| Compound | Symmetry | Functional | Result |
|---|---|---|---|
| H4SnNI3 | R3 | r2SCAN | unit cell volume (hexagonal axes) 746.9 Å³; number of formula units Z 3 |
| orthorhombic Hf2ZnGa | Amm2 | r2SCAN | unit cell volume (Z = 2) 145.5 Å³ |
| orthorhombic Ta2Ru3Rh3 | Pmmm | r2SCAN | unit cell volume 115.6 Å³; number of atoms in the cell 8 |
| L12 TiCo3 | Pm-3m | EAM (force field) | unit cell volume 50.50 Å³; number of atoms in the cell 4 |
| Cu3Al | Pmmn | r2SCAN | unit cell volume (8 atoms) 96.36 Å³ |
| α-MoSi2 | I4/mmm | PBEsol | unit cell volume 79.60 Å³; number of atoms in the cell 6 |
| tetragonal SrCuF4 | I4/mcm | r2SCAN | unit cell volume 339.9 Å³; number of atoms in the cell 24 |
| tetragonal Nb4SiSb2 | I4/mcm | r²SCAN+rVV10 | unit cell volume (Z = 4) 531.7 Å³ |
| cubic Pt | Fm-3m | r2SCAN | unit cell volume 61.33 Å³; number of atoms in the cell 4 |
| orthorhombic ordered Ba0.75Sr0.25O | Cmmm | r2SCAN | unit cell volume (16 atoms) 324.2 Å³ |
| orthorhombic HfNiBe | Pnma | r2SCAN | unit cell volume (12 atoms) 157.9 Å³; volume per atom 13.16 Å³ |
| Y2C2IBr | Cm | PBE+D3(BJ) | unit cell volume 269.5 Å³; number of atoms in the cell 12; volume per atom 22.46 Å³ |
| monoclinic CoIn2NpO8 | C2/m | r²SCAN+U | unit cell volume (Z = 2) 304.6 Å³ |
| monoclinic MgHf5N6 | C2/m | r2SCAN | unit cell volume 273.1 Å³; number of formula units Z 2; volume per atom 11.38 Å³ |
| LiSbBr4 | R-3m | PET-MAD-S 1.6+D3(BJ) (machine-learned potential) | unit cell volume (hexagonal axes) 475.9 Å³; number of formula units Z 3 |
| monoclinic Ge2Si3 | C2/m | r2SCAN | unit cell volume 421.5 Å³; number of formula units Z 4 |
| ZnIn2SnN4 | I-42m | r2SCAN | unit cell volume 232.6 Å³; number of atoms in the cell 16; volume per atom 14.54 Å³ |
| chalcopyrite MgGeAs2 | - | r2SCAN | unit cell volume (16 atoms) 394.6 Å³ |
| hexagonal Ta2MoSe4Te2 | P-6m2 | r²SCAN+rVV10 | unit cell volume 216.6 Å³; number of formula units Z 1 |
| monoclinic BaZnH2O2At2 | Cm | PET-MAD-S 1.6+D3(BJ) (machine-learned potential) | unit cell volume (Z = 2) 374.3 Å³ |
| Zr2FePdBi2 | I-42d | r2SCAN | unit cell volume (24 atoms) 508.8 Å³; volume per atom 21.20 Å³ |
| ZrPt | Cmcm | vdW-DF-cx | unit cell volume (Z = 4) 150.2 Å³ |
| cubic MgHg3Se4 | Pm-3m | HSE06 | unit cell volume 183.3 Å³; number of formula units Z 1; volume per atom 22.91 Å³ |
| trigonal ordered LaZr0.125Ti0.875SbO6 | P312 | HSE06 | unit cell volume 982.8 Å³; number of atoms in the cell 72 |